DFT results

V6ZnSb (Pm-3) by hybrid DFT (HSE06) => enthalpy of formation -0.1 eV per atom
MnPdAl2 (P4/mmm) by DFT (r2SCAN) => enthalpy of formation -0.6 eV per atom
ordered ZrIn0.75Al0.25 (No. 123) by DFT (r2SCAN) => enthalpy of formation -0.4 eV per atom
Rb2UPuO6 (No. 225) by r²SCAN+U => enthalpy of formation -3.0 eV per atom
Ru3Ir5 (No. 119) by DFT (r2SCAN) => enthalpy of formation 0.0 eV per atom
Ti4NiAg (No. 123) by r²SCAN+rVV10 => enthalpy of formation -0.2 eV per atom
CsZnAuS2 (No. 67) by r²SCAN+rVV10 => enthalpy of formation -0.9 eV per atom
ZnAs (No. 61) by DFT (r2SCAN) => enthalpy of formation -0.2 eV per atom